SevenNet-0 (machine-learned potential) run on pyrophanite (MnTiO3) (R-3) finished: unit cell volume (hexagonal axes) = 337.5 Å³, number of formula units Z = 6
DFT (PBEsol) run on TaP4 (#123) finished: unit cell volume (Z = 1) = 81.78 Å³, volume per atom = 16.36 Å³
DFT-LDA run on Cs3KAg4F12 (#89) (remark: doubtful) finished: unit cell volume = 317.7 Å³, number of formula units Z = 1, volume per atom = 15.89 Å³
GFN1-xTB (tight binding) run on In4NP3 (#156) finished: unit cell volume = 195.4 Å³, number of formula units Z = 1
r2SCAN+rVV10 run on PrAsSe (#129) finished: cell volume V = 146.2 Å³, number of formula units Z = 2
DFT-LDA run on ScYAl2O6 (#164) finished: cell volume V (Z = 1) = 106.8 Å³, volume per atom = 10.68 Å³
MACE-MPA-0 (machine-learned potential) run on Mn2AlGa2 (Cmmm) finished: unit-cell volume (Z = 2) = 142.1 Å³, volume per atom = 14.21 Å³
r2SCAN meta-GGA run on TaFeAl (Amm2) finished: unit cell volume = 342.5 Å³, number of atoms in the cell = 24
PET-OMat-S (machine-learned potential) run on MgScPdNi (#216) finished: unit cell volume = 258.3 Å³, number of formula units Z = 4
HSE06 hybrid DFT run on GaAlB2P4 (Pm) finished: conventional cell volume = 126.9 Å³, number of formula units Z = 1
MEAM (force field) run on FeCo3 (#221) finished: unit cell volume = 45.34 Å³, number of atoms in the cell = 4, volume per atom = 11.34 Å³
r2SCAN meta-GGA run on SrPbSiO4 (#19) finished: volume of the conventional unit cell = 410.5 Å³, number of formula units Z = 4
MEAM (force field) run on Pt3Al (#221) finished: volume of the conventional unit cell = 57.93 Å³, number of formula units Z = 1
r2SCAN meta-GGA run on La2OTe2 (#14) finished: unit cell volume = 587.8 Å³, number of atoms in the cell = 20, volume per atom = 29.39 Å³
HSE06 hybrid DFT run on Al3N2P (#36) finished: volume of the conventional unit cell = 310.4 Å³, number of atoms in the cell = 24
r2SCAN meta-GGA run on PbCuScS3 (#63) finished: conventional cell volume (Z = 4) = 479.3 Å³, volume per atom = 19.97 Å³